r2SCAN meta-GGA predicts that LiTb<sub>4</sub>Ga<sub>6</sub>Al<sub>6</sub> (space group Im-3m) has a unit-cell volume (34 atoms) of 640.9 Å³.

DFT (PBEsol) predicts that Cu<sub>2</sub>HgSiSe<sub>2</sub>Te<sub>2</sub> (space group Fmm2) has a unit-cell volume of 791.4 Å³ and a number of formula units Z of 4.

r2SCAN meta-GGA gives MnRuH<sub>2</sub> (space group R-3m) a unit-cell volume (hexagonal axes) of 98.28 Å³, a number of atoms in the cell of 12 and a volume per atom of 8.190 Å³.

PET-MAD-S 1.6 (machine-learned potential) gives HfMo<sub>2</sub>VC<sub>4</sub> (space group I4/mmm) a unit-cell volume of 166.8 Å³ and a number of atoms in the cell of 16.

SG4 gives CaRh<sub>2</sub>GaGe (space group I4mm) a unit-cell volume (10 atoms) of 176.8 Å³.

r2SCAN meta-GGA gives Zr<sub>3</sub>ZnO (space group Pm-3m) a unit-cell volume (5 atoms) of 86.10 Å³ and a volume per atom of 17.22 Å³.

r2SCAN meta-GGA gives SrPdAs (space group P6<sub>3</sub>/mmc) a unit-cell volume (6 atoms) of 142.1 Å³.

DFT (PBEsol) predicts that Pd2Ni3In3 (space group P-62m) has a unit-cell volume (8 atoms) of 126.4 Å³ and a volume per atom of 15.80 Å³.

r²SCAN+rVV10 gives Zr3Zn3N (space group Fd-3m) a unit-cell volume (Z = 16) of 1747 Å³.

SevenNet-l3i5 (machine-learned potential) gives calcite LuBO<sub>3</sub> a unit-cell volume (hexagonal axes, 30 atoms) of 340.6 Å³.

HSE06 hybrid DFT predicts that Mg<sub>2</sub>Pt<sub>9</sub>Ru (space group P4/mmm) has a unit-cell volume (12 atoms) of 179.1 Å³.

r2SCAN meta-GGA gives roquesite (CuInS<sub>2</sub>) a unit-cell volume (16 atoms) of 339.4 Å³ and a volume per atom of 21.21 Å³.

MACE-MPA-0+D3(BJ) (machine-learned potential) predicts that SnPtS<sub>4</sub> (space group P2/m) has a unit-cell volume of 122.8 Å³, a number of formula units Z of 1 and a volume per atom of 20.46 Å³.

DFT (PBEsol) gives GaBPSb (space group I2<sub>1</sub>2<sub>1</sub>2<sub>1</sub>) a unit-cell volume (Z = 4) of 298.2 Å³.

r²SCAN+D3(BJ) predicts that C28H26Sn2 (space group P-1) has a unit-cell volume of 578.6 Å³ and a number of atoms in the cell of 56.

DFT (PBEsol) gives Y2InP3 (space group P-6m2) a unit-cell volume of 132.0 Å³ and a number of formula units Z of 1.